DFT results

C₄H₁₀F₄SiS₂ in #14 / HSE06+D3 / mean distance from the Si site to its 4 nearest neighbours 1.646 Å
Cu₄PbSiS₄Se₂ in #8 / DFT-r2SCAN / mean distance from the Si site to its 4 nearest neighbours 2.244 Å